{"formula": "cubic perovskite MnLaO3", "xc": "r2SCAN+U", "electrons per atom (filled shells, O 2p)": 5.0, "band centre from the Fermi level (filled shells, O 2p) [eV]": -4.89}
{"formula": "Pt2PdAs", "sg": "Cmcm", "xc": "r2SCAN", "electrons per atom (filled shells, Pd 4d)": 9.3, "band centre from the Fermi level (filled shells, Pd 4d) [eV]": -2.65, "electrons per atom (filled shells, Pt 5d)": 8.9, "band centre from the Fermi level (filled shells, Pt 5d) [eV]": -3.51, "electrons per atom (filled shells, As 4s)": 1.6, "band centre from the Fermi level (filled shells, As 4s) [eV]": -12.57}
{"formula": "Eu4Cd2TlPb", "sg": "P4/mmm", "xc": "r2SCAN", "electrons per atom (filled shells, Eu 5d)": 1.6, "band centre from the Fermi level (filled shells, Eu 5d) [eV]": -2.15, "electrons per atom (filled shells, Eu 4f)": 6.9, "band centre from the Fermi level (filled shells, Eu 4f) [eV]": -0.39, "electrons per atom (filled shells, Cd 4d)": 9.9, "band centre from the Fermi level (filled shells, Cd 4d) [eV]": -9.12}
{"formula": "YSr2F8", "sg": "P-1", "xc": "r2SCAN", "electrons per atom (filled shells, Y 4d)": 0.9, "band centre from the valence band top (filled shells, Y 4d) [eV]": -2.44, "electrons per atom (filled shells, F 2p)": 5.6, "band centre from the valence band top (filled shells, F 2p) [eV]": -1.66}
{"formula": "ZnRh2Y2", "sg": "Immm", "xc": "r2SCAN", "electrons per atom (filled shells, Y 4d)": 2.0, "band centre from the Fermi level (filled shells, Y 4d) [eV]": -2.39, "electrons per atom (filled shells, Rh 4d)": 8.5, "band centre from the Fermi level (filled shells, Rh 4d) [eV]": -2.39, "electrons per atom (filled shells, Zn 3d)": 9.9, "band centre from the Fermi level (filled shells, Zn 3d) [eV]": -7.21}
{"formula": "Al4CoU", "sg": "P-62m", "xc": "r2SCAN", "electrons per atom (filled shells, U 6d)": 3.2, "band centre from the Fermi level (filled shells, U 6d) [eV]": -3.02, "electrons per atom (filled shells, U 5f)": 3.0, "band centre from the Fermi level (filled shells, U 5f) [eV]": -0.71, "electrons per atom (filled shells, Co 3d)": 8.0, "band centre from the Fermi level (filled shells, Co 3d) [eV]": -2.04}
{"formula": "MoTi2", "sg": "C2/m", "xc": "r2SCAN", "electrons per atom (filled shells, Ti 3d)": 2.9, "band centre from the Fermi level (filled shells, Ti 3d) [eV]": -1.35, "electrons per atom (filled shells, Mo 4d)": 5.6, "band centre from the Fermi level (filled shells, Mo 4d) [eV]": -1.80}
{"formula": "CrHfB4", "sg": "Pbam", "xc": "r2SCAN", "electrons per atom (filled shells, Hf 5d)": 2.9, "band centre from the Fermi level (filled shells, Hf 5d) [eV]": -4.50, "electrons per atom (filled shells, Cr 3d)": 5.1, "band centre from the Fermi level (filled shells, Cr 3d) [eV]": -2.86, "electrons per atom (filled shells, B 2p)": 2.5, "band centre from the Fermi level (filled shells, B 2p) [eV]": -5.58}
{"formula": "TiSc2FeO6", "sg": "P1", "xc": "r2SCAN+U", "electrons per atom (filled shells, O 2p)": 5.0, "band centre from the valence band top (filled shells, O 2p) [eV]": -3.87}
{"formula": "PuBiLi2S4", "sg": "P2/m", "xc": "r2SCAN", "electrons per atom (filled shells, S 3p)": 4.8, "band centre from the valence band top (filled shells, S 3p) [eV]": -2.87}
{"formula": "AsTe2", "sg": "C2/m", "xc": "r2SCAN+rVV10", "electrons per atom (filled shells, Te 5p)": 4.0, "band centre from the Fermi level (filled shells, Te 5p) [eV]": -2.85}
{"formula": "Ba9Sb3N2", "sg": "P-3m1", "xc": "r2SCAN+rVV10", "electrons per atom (filled shells, Ba 5p)": 6.0, "band centre from the Fermi level (filled shells, Ba 5p) [eV]": -14.65, "electrons per atom (filled shells, Sb 5s)": 1.8, "band centre from the Fermi level (filled shells, Sb 5s) [eV]": -9.29, "electrons per atom (filled shells, Sb 5p)": 4.8, "band centre from the Fermi level (filled shells, Sb 5p) [eV]": -2.53}
{"formula": "ThBaK2Se4", "sg": "P2/m", "xc": "r2SCAN+rVV10", "electrons per atom (filled shells, K 3p)": 6.0, "band centre from the valence band top (filled shells, K 3p) [eV]": -13.04, "electrons per atom (filled shells, Ba 5p)": 6.0, "band centre from the valence band top (filled shells, Ba 5p) [eV]": -11.78, "electrons per atom (filled shells, Th 6d)": 2.3, "electrons per atom (filled shells, Th 5f)": 0.6}
{"formula": "AuPd3Mg", "sg": "C2/c", "xc": "r2SCAN", "electrons per atom (filled shells, Pd 4d)": 9.5, "band centre from the Fermi level (filled shells, Pd 4d) [eV]": -2.39, "electrons per atom (filled shells, Au 5d)": 9.7, "band centre from the Fermi level (filled shells, Au 5d) [eV]": -4.46}
{"formula": "UCs5Se5", "sg": "C2/m", "xc": "r2SCAN+rVV10", "electrons per atom (filled shells, Cs 5p)": 6.0, "band centre from the valence band top (filled shells, Cs 5p) [eV]": -8.67, "electrons per atom (filled shells, U 6d)": 2.6, "electrons per atom (filled shells, U 5f)": 2.8, "band centre from the valence band top (filled shells, U 5f) [eV]": -0.63, "electrons per atom (filled shells, Se 4p)": 4.9}
{"formula": "Mo3TlSe3", "sg": "P6_3/m", "xc": "r2SCAN+rVV10", "electrons per atom (filled shells, Tl 6s)": 1.9, "band centre from the Fermi level (filled shells, Tl 6s) [eV]": -5.78, "electrons per atom (filled shells, Tl 6p)": 1.0, "electrons per atom (filled shells, Mo 4d)": 5.2, "band centre from the Fermi level (filled shells, Mo 4d) [eV]": -3.19, "electrons per atom (filled shells, Se 4p)": 4.4}
{"formula": "RbEu(SO4)2", "sg": "C2/c", "xc": "r2SCAN", "electrons per atom (filled shells, Rb 4p)": 6.0, "band centre from the valence band top (filled shells, Rb 4p) [eV]": -7.74, "electrons per atom (filled shells, Eu 5d)": 1.1, "band centre from the valence band top (filled shells, Eu 5d) [eV]": -3.91, "electrons per atom (filled shells, Eu 4f)": 6.2, "band centre from the valence band top (filled shells, Eu 4f) [eV]": -0.89}
{"formula": "CuSrBaS3", "sg": "Cmcm", "xc": "r2SCAN+rVV10", "electrons per atom (filled shells, Ba 5p)": 6.0, "band centre from the Fermi level (filled shells, Ba 5p) [eV]": -12.12, "electrons per atom (filled shells, Cu 3d)": 9.6, "band centre from the Fermi level (filled shells, Cu 3d) [eV]": -2.34, "electrons per atom (filled shells, S 3p)": 5.2, "band centre from the Fermi level (filled shells, S 3p) [eV]": -1.93}
{"formula": "Tm4O4(BO3)Cl", "sg": "P21/c", "xc": "r2SCAN", "electrons per atom (filled shells, Tm 5d)": 1.2, "band centre from the valence band top (filled shells, Tm 5d) [eV]": -2.40, "electrons per atom (filled shells, B 2p)": 1.0, "band centre from the valence band top (filled shells, B 2p) [eV]": -4.71, "electrons per atom (filled shells, O 2p)": 4.9, "band centre from the valence band top (filled shells, O 2p) [eV]": -2.01}
{"formula": "In6Rh5La7Ge3", "sg": "P-6", "xc": "r2SCAN", "electrons per atom (filled shells, In 5s)": 1.2, "band centre from the Fermi level (filled shells, In 5s) [eV]": -5.51, "electrons per atom (filled shells, In 5p)": 2.0, "band centre from the Fermi level (filled shells, In 5p) [eV]": -2.24, "electrons per atom (filled shells, Ge 4s)": 1.3, "band centre from the Fermi level (filled shells, Ge 4s) [eV]": -8.39}
{"formula": "Ti6CO2", "sg": "Pnnm", "xc": "r2SCAN", "electrons per atom (filled shells, Ti 3d)": 2.8, "band centre from the Fermi level (filled shells, Ti 3d) [eV]": -1.75, "electrons per atom (filled shells, C 2p)": 3.4, "band centre from the Fermi level (filled shells, C 2p) [eV]": -3.75, "electrons per atom (filled shells, O 2p)": 4.9, "band centre from the Fermi level (filled shells, O 2p) [eV]": -7.32}
{"formula": "Au2AgCa2", "sg": "P4/mbm", "xc": "r2SCAN", "electrons per atom (filled shells, Ag 4d)": 9.9, "band centre from the Fermi level (filled shells, Ag 4d) [eV]": -4.54, "electrons per atom (filled shells, Au 5d)": 9.8, "band centre from the Fermi level (filled shells, Au 5d) [eV]": -4.88}
{"formula": "GaRe4Ti5", "sg": "P4/mmm", "xc": "r2SCAN", "electrons per atom (filled shells, Ti 3d)": 2.9, "band centre from the Fermi level (filled shells, Ti 3d) [eV]": -1.87, "electrons per atom (filled shells, Re 5d)": 6.1, "band centre from the Fermi level (filled shells, Re 5d) [eV]": -2.10, "electrons per atom (filled shells, Ga 4s)": 1.2, "band centre from the Fermi level (filled shells, Ga 4s) [eV]": -6.91}
{"formula": "InZnIrCa", "sg": "C2/m", "xc": "r2SCAN", "electrons per atom (filled shells, In 5p)": 2.4, "band centre from the Fermi level (filled shells, In 5p) [eV]": -3.04}